crystal  symmetry  method  result
C1 Hf2 O2 Zr4  C2/m  r2SCAN  unit cell volume (18 atoms) 288.3 Å³
Al1 In2 N4 Sc1  R3m  PBEsol  unit cell volume (hexagonal axes) 268.0 Å³; number of formula units Z 3; volume per atom 11.17 Å³
RuPt  P4/mmm  r2SCAN  unit cell volume (8 atoms) 115.2 Å³
La3In7  Cmmm  r2SCAN  unit cell volume (20 atoms) 554.6 Å³; volume per atom 27.73 Å³
NbCo2Ag  Fm-3m  LAK  cell volume V (Z = 4) 227.4 Å³
Zn3Al2O6  R3m  r2SCAN  conventional cell volume (hexagonal axes, 33 atoms) 344.5 Å³
Ga2 S2 Se2 Zn1  P$\bar{4}$2m  LDA  unit cell volume 299.5 Å³; number of formula units Z 2; volume per atom 21.39 Å³
CsSnTe3  P-1  PBEsol  volume of the unit cell (Z = 2) 408.2 Å³
Pd3 Ti2  C2/m  HSEsol  unit cell volume 147.9 Å³; number of atoms in the cell 10
Ir1 La1 P1 Rh1 Sn1  P4/nmm  r2SCAN  unit cell volume (Z = 2) 196.0 Å³; volume per atom 19.60 Å³
Hf2 Pb1 S1  P$\bar{6}$m2  r2SCAN  unit cell volume 80.80 Å³; number of atoms in the cell 4
Br3 K1 Sr1  R$\bar{3}$  r²SCAN+rVV10  volume of the unit cell (hexagonal axes) 1145 Å³; number of formula units Z 6; volume per atom 38.17 Å³
Pb2InAsO6  P4/mmm  LDA  unit-cell volume 125.9 Å³; number of formula units Z 1
Cs2 Hg1 Se2  Pbam  r²SCAN+rVV10  cell volume V (Z = 2) 399.6 Å³
Al2 Mg2 S2 Se3  P$\bar{3}$m1  r²SCAN+D3(BJ)  cell volume 196.3 Å³; number of formula units Z 1; volume per atom 21.81 Å³
Cd1 Hg4 Se5  I$\bar{4}$  PET-OMAD-S (machine-learned potential)  unit cell volume 573.7 Å³; number of formula units Z 2
Cd3 S1 Se2  Cmc2$_1$  r²SCAN+rVV10  cell volume (Z = 4) 653.5 Å³
BaGa2O4  Fd-3m  r2SCAN  cell volume V 754.8 Å³; number of atoms in the cell 56
Ce1 Cl3 F3 Mn1  Cc  r²SCAN+U  volume of the unit cell (32 atoms) 718.7 Å³
AlGa3N3As  Cm  PBE  unit cell volume 226.1 Å³; number of atoms in the cell 16
Ba1 Ge1 Mn2 Te1  I4mm  r²SCAN+rVV10  unit-cell volume 256.6 Å³; number of formula units Z 2
Y4AsP2Se  P2/m  PBEsol  unit cell volume (Z = 1) 181.5 Å³; volume per atom 22.68 Å³
ZrSF  Pmmn  r²SCAN+rVV10  unit cell volume 112.6 Å³; number of formula units Z 2
MnCo10Ga4Al5  I4/m  r2SCAN  unit cell volume 460.0 Å³; number of atoms in the cell 40